Within GGA-PBEsol, orthorhombic CZTS (space group Ama2) (+0.8% [100] uniaxial strain) is found to have a reflectance at 589 nm of 25.00 %, a refractive index at 589 nm of 2.770, an extinction coefficient at 589 nm of 0.749, a refractive index at 193 nm of 2.137 and an extinction coefficient at 193 nm of 2.113. As measured, unstrained Cu2ZnSnS4 (I-4) has a refractive index of 2.817 (at 590.4 nm, 300 K, spectroscopic ellipsometry). tetragonal Al3 Cu1 P2 Se2 (space group P$\bar{4}$m2) was studied in r2SCAN meta-GGA, where its bulk over shear modulus equals 2.06, its longitudinal sound speed equals 6.10 km/s, its transverse sound speed equals 3.31 km/s, its mean sound speed equals 3.69 km/s, its Debye temperature equals 398 K and its minimum lattice thermal conductivity equals 0.93 W/(m K). amorphous Sn$_{0.65}$Ga$_{0.29}$In$_{0.06}$O$_{1.82}$ was studied in r²SCAN+rVV10 (remark: a learned potential made the glass), where its density equals 6.40 g/cm³. CuAlTeS (space group Cc) was studied in HSE06 hybrid DFT, where its calculated least direct gap equals 2.51 eV, its calculated band gap with spin-orbit coupling equals 2.45 eV, its density equals 4.56 g/cm³ and its energy above competing phases equals 43 meV/atom. Within r²SCAN+rVV10, cubic aluminum antimonide (space group Pa$\bar{3}$) is found to have a shear modulus of 37 GPa and a Young's modulus of 91 GPa. As measured, AlSb (F-43m) has a shear modulus of 33 GPa (polycrystal, 298 K) and a Young's modulus of 83 GPa (polycrystal, 298 K). rhombohedral Cl6 Mn1 Zr1 (space group R$\bar{3}$) was studied in r²SCAN+U+rVV10, where its energy above hull equals 23 meV/atom and its density equals 3.11 g/cm³. tetragonal Fe3 Pd1 Ti4 (space group P4/mmm) was studied in r2SCAN meta-GGA, where its width of hyperbolic range equals 0.00 eV and its mean interband ε2 from 800 to 2500 nm equals 32. Within r2SCAN meta-GGA, tetragonal As1 Ba1 Pd2 Sb1 (space group I4/mmm) is found to have a states at Fermi level with spin-orbit coupling of 0.39 per eV per atom. Within HSE06 hybrid DFT, an O–vacancy defect pair (ON–VN) in w-aluminum nitride (remark: O_N–v_N(+4) may not be converged) is found to have a binding energy (positive if they attract) (O_N(+1) + v_N(+3) → O_N–v_N(+4)) of -1.34 eV. Within r²SCAN with HSE06 band edges, a La dopant on a Ba site (LaBa) in monoclinic Ba1 O17 Si5 Y4 (space group P2$_1$/m) is found to have a unpaired electrons (charge +1) of 0.00 and a unpaired electrons (charge 0) of 1. Ca4Al6O12Te (space group I-43m) was studied in r2SCAN meta-GGA, where its electronic permittivity equals 2.88, its ionic permittivity equals 5.60, its refractive index equals 1.70, its birefringence equals 0.000, its reflectance below the gap equals 0.067 and its electronic polarisability equals 35.4 Å³ per formula unit. Within r2SCAN meta-GGA, orthorhombic B4 Mo1 Ta2 Ti3 (space group Amm2) is found to have a states at Fermi level with spin-orbit coupling of 0.53 per eV per atom.